First-principles data

SrIn2SnO6 in R-3
functional: DFT-r2SCAN
S_vib(50 K): 17 J/(mol K)
S_vib(100 K): 57 J/(mol K)
S_vib(200 K): 140 J/(mol K)
S_vib(298 K): 212 J/(mol K)
S_vib(600 K): 366 J/(mol K)
S_vib(1000 K): 489 J/(mol K)

CuNi9O10 in P-1
functional: r2SCAN+U
S_vib(50 K): 10 J/(mol K)
S_vib(100 K): 70 J/(mol K)
S_vib(200 K): 236 J/(mol K)
S_vib(298 K): 382 J/(mol K)
S_vib(600 K): 694 J/(mol K)
S_vib(1000 K): 940 J/(mol K)

Sc4C3 in I-43d
functional: DFT-r2SCAN
S_vib(50 K): 4.2 J/(mol K)
S_vib(100 K): 23.8 J/(mol K)
S_vib(200 K): 79.1 J/(mol K)
S_vib(298 K): 128.8 J/(mol K)
S_vib(600 K): 235.9 J/(mol K)
S_vib(1000 K): 321.3 J/(mol K)

Pt8In2As in P4/mmm
functional: DFT-r2SCAN
S_vib(50 K): 66 J/(mol K)
S_vib(100 K): 186 J/(mol K)
S_vib(200 K): 351 J/(mol K)
S_vib(298 K): 455 J/(mol K)
S_vib(600 K): 644 J/(mol K)
S_vib(1000 K): 783 J/(mol K)